## ZnNiPtTi (I$\bar{4}$m2)
vdW-DF results
mean atomic volume: 14 Å³/atom